When NbRuAl$_2$ (space group P4/mmm) is calculated with PBEsol, the volume of the unit cell (4 atoms) is 59.17 Å³. When AuCl3 (space group P21/c) is calculated with HSEsol, the volume of the unit cell (Z = 4) is 458.1 Å³. When Y$_3$Sc$_2$SiTe$_5$ (space group C2/m) is calculated with MACE-MPA-0 (machine-learned potential), the volume of the unit cell is 659.0 Å³, the number of atoms in the cell is 22 and the volume per atom is 29.95 Å³. We ran r2SCAN on Sn$_3$Se$_2$Te (space group P$\bar{3}$m1) and found that its volume of the unit cell is 172.2 Å³, its number of atoms in the cell is 6 and its volume per atom is 28.70 Å³. We ran r2SCAN on VCo$_2$Pt$_2$ (space group P4/m) and found that its volume of the unit cell (10 atoms) is 132.2 Å³ and its volume per atom is 13.22 Å³. When CuMnO$_2$ (space group C2/m) is calculated with r2SCAN+D4, the volume of the unit cell (8 atoms) is 91.36 Å³ and the volume per atom is 11.42 Å³. When Mo$_2$Ga$_3$ (space group P4/m) is calculated with r2SCAN, the volume of the unit cell (10 atoms) is 151.6 Å³. When LaAlCN$_2$O$_2$ (space group P3m1) is calculated with r2SCAN, the volume of the unit cell (Z = 1) is 92.22 Å³ and the volume per atom is 13.17 Å³.